First-principles data

compound	symmetry	functional	result
MoAsP	Pmn21	HSE12s	unit cell volume 102.7 Å³; number of formula units Z 2
ordered Zn2In0.5Ga0.5	F-43m	r2SCAN	unit cell volume 409.0 Å³; number of atoms in the cell 24
ZrTeH2	R3m	HSE06	unit cell volume (hexagonal axes) 167.5 Å³; number of formula units Z 3
CdHgSSe	P3m1	PBE+D3(BJ)	unit cell volume 109.3 Å³; number of formula units Z 1
Nd3Ni6Ga2	Im-3m	r2SCAN	unit cell volume (Z = 4) 728.6 Å³
Ga2B2As3Sb	R3m	vdW-DF2	unit cell volume (hexagonal axes) 515.6 Å³; number of atoms in the cell 24
InYCu4	F-43m	r2SCAN	unit cell volume 369.9 Å³; number of atoms in the cell 24; volume per atom 15.41 Å³
AlScGaN3	I4mm	PBEsol	unit cell volume 117.2 Å³; number of formula units Z 2; volume per atom 9.767 Å³
Pd2PtSn	P4/mmm	MS-B86bl	unit cell volume 63.46 Å³; number of atoms in the cell 4
MgCoO2	Pmmm	rigid-ion Morse (force field)	unit cell volume (4 atoms) 38.15 Å³
In4S3Se3	P2/m	vdW-DF	unit cell volume 274.0 Å³; number of formula units Z 1; volume per atom 27.40 Å³
SrPb5Te6	P-31m	HSE06	unit cell volume (12 atoms) 427.9 Å³